Computed values

DFT (r2SCAN) gives Tl2SbBi in I-42d a unit cell volume (Z = 4) of 629.0 Å³ and a volume per atom of 39.31 Å³.
vdW-DF2 predicts that IrYH6 in #166 has a unit cell volume (hexagonal axes) of 216.3 Å³ and a number of atoms in the cell of 24.
hybrid DFT (HSE06) predicts that AuBiO2 in #11 has a unit cell volume of 142.8 Å³ and a number of atoms in the cell of 8.
DFT (PBE) gives USiSe in I4/mmm a unit cell volume of 249.7 Å³ and a number of formula units Z of 4.